Simulation summary

[PET-MAD-S 1.6 (machine-learned potential)] C1 Zn2 [Fm3̄m, cubic]: unit cell volume = 135.1 Å³, number of formula units Z = 4
[HSE06 hybrid DFT] ordered MgTe₀.₅S₀.₅ [Cmmm, orthorhombic]: cell volume V = 462.2 Å³, number of atoms in the cell = 16
[LDA+U] Ba2 O6 Pb1 Ti1 [Amm2, orthorhombic]: unit cell volume = 278.0 Å³, number of formula units Z = 2
[HSE06 hybrid DFT] ZrTa3C4 [Pm-3m]: cell volume V (Z = 1) = 91.21 Å³
[SevenNet-l3i5 (machine-learned potential)] As2 Ga3 P1 [Imm2, orthorhombic]: cell volume V (Z = 2) = 271.8 Å³
[r2SCAN+D3(BJ)] Hf2 Pt1 S4 Se2 [C2/m, monoclinic]: volume of the conventional unit cell (18 atoms) = 401.5 Å³
[HSE06 hybrid DFT] Ca2RhAgN [P4/mmm]: volume of the unit cell = 96.84 Å³, number of atoms in the cell = 5
[HSE06 hybrid DFT] Ag1 Na1 S4 Sn1 Zn1 [I4̄, tetragonal]: unit cell volume = 384.2 Å³, number of atoms in the cell = 16
[rVV10] C26H17I2NO4 [P-1]: unit cell volume = 1139 Å³, number of atoms in the cell = 100
[SevenNet-0 (machine-learned potential)] Ti3Pd2NiGa2Al [Amm2] (remark: doubtful: it relaxed to a cell whose proportions differ from the given one's by over 8%): unit cell volume = 269.4 Å³, number of atoms in the cell = 18
[DFT (PBE)] ReO3 [Fd-3m]: conventional cell volume (Z = 16) = 1073 Å³
[r2SCAN meta-GGA] Bi1 La12 Ru6 [Im3̄, cubic]: volume of the conventional unit cell = 1110 Å³, number of atoms in the cell = 38